Simulation summary

[DFT (r2SCAN)] Eu3SiO6 (Cmc2_1, No. 36): plasma frequency = 0.30 eV, rms Fermi velocity = 0.20 ×10⁵ m/s, resistivity times mean free path = 127 ×10⁻¹⁶ Ω m², lowest plasma frequency = 0.14 eV, highest plasma frequency = 0.40 eV, resistivity times mean free path along best axis = 85.8 ×10⁻¹⁶ Ω m²
[DFT (r2SCAN)] Y3Pd2Zn4 (C2/m, No. 12): shear modulus = 24.0 GPa, Young's modulus = 65.4 GPa, Poisson ratio = 0.36, density = 6.89 g/cm³, hydrostatic bulk modulus = 73.4 GPa, universal anisotropy index = 0.49
[WC] Sc2InGa2N5 (I4mm, No. 107) (remark: doubtful: it includes the strain energy of another functional's geometry): formation energy = -0.82 eV/atom
[DFT (r2SCAN)] BeLi2SnS4 (I-4): density = 2.840 g/cm³, mean distance to the nearest neighbour = 2.237 Å, lattice constant a = 5.562 Å, lattice constant c = 10.20 Å, mean distance from the Li site to its 4 nearest neighbours = 2.433 Å
[DFT (r2SCAN)] SrSc4O6 (Cmcm, No. 63): states at the Fermi level per eV per atom of its element (Sr 4d) = 0.085, states at the Fermi level per eV per atom of its element (Sc 3d) = 0.77, states at the Fermi level per eV per atom of its element (O 2p) = 0.057
[hybrid DFT (HSE06)] Ga2As2Se3Te3 (P2/m): volume = 26.0 Å³/atom
[r²SCAN+U+rVV10] Bi2CuCoO6 (P2_1/m, No. 11): volume = 13.2 Å³/atom
[DFT (r2SCAN)] cubic CsPbCl3 (Pm-3m): r2SCAN gap without the coupling = 2.35 eV
[hybrid DFT (HSE06)] Na2TlPS4 (I-42m, No. 121) (remark: doubtful): mean electron effective mass = 0.57 m_e
[DFT (r2SCAN)] SrRh6SbAs3 (P-6m2, No. 187): quadrupole coupling size (Sb) = 25.3 MHz, highest NQR line (Sb) = 7.58 MHz, field gradient Vzz (As) = -5.06 ×10²¹ V/m², field gradient's asymmetry (As) = 0.75, quadrupole coupling size (As) = 38.0 MHz, highest NQR line (As) = 20.7 MHz
[DFT (r2SCAN)] GdPt2AlSi (P4/nmm): states at the Fermi level per eV per atom of its element (Gd 5d) = 0.72, states at the Fermi level per eV per atom of its element (Gd 4f) = 0.041, states at the Fermi level per eV per atom of its element (Pt 5d) = 0.36, states at the Fermi level per eV per atom of its element (Al 3p) = 0.50, states at the Fermi level per eV per atom of its element (Si 3p) = 0.41
[r²SCAN+rVV10] CdMnIn4Se8 (P-4, No. 81): electron density of states mass = 0.17 m_e, effective density of conduction states at 300 K = 1.8e+18 per cm³, distance to the next conduction band of its spin = 0.81 eV, hole mass = 2.1 m_e, hole density of states mass = 3.0 m_e, effective density of valence states at 300 K = 1.3e+20 per cm³
[r²SCAN+rVV10] Fm-3m PbSe(100) on F-43m ErAuSn(100): work of separation = 0.81 J/m², shortest distance across = 2.66 Å
[hybrid DFT (HSE06)] C8H9NOS (P-1): calculated band gap = 4.47 eV
[hybrid DFT (HSE06)] Ba3Nb4O12 (Im-3m), neutral O vacancy, 38-atom cell (remark: doubtful): density of states within about 0.4 eV of the Fermi level = 0.213 states/eV per atom
[r²SCAN+rVV10] RbNaAgAs (P2_1/m, No. 11): electron mass (along b) = 0.14 m_e, electron mass (at 17° from a) = 0.66 m_e, electron mass (at 17° from the normal to the ab plane) = 0.92 m_e